First-principles data

r2SCAN+rVV10 predicts that MnSiTe3 (R-3) has a field gradient Vzz (Mn) of -0.98 ×10²¹ V/m², a field gradient's asymmetry (Mn) of 0.00, a quadrupole coupling size (Mn) of 7.85 MHz, a highest NQR line (Mn) of 2.35 MHz, a field gradient Vzz (Si) of -2.67 ×10²¹ V/m² and a field gradient's asymmetry (Si) of 0.00. DFT (r2SCAN) predicts that RhF3 (Fd-3m) has a field gradient Vzz (Rh) of 2.99 ×10²¹ V/m², a field gradient's asymmetry (Rh) of 0.00, a field gradient Vzz (F) of 18.3 ×10²¹ V/m² and a field gradient's asymmetry (F) of 0.71.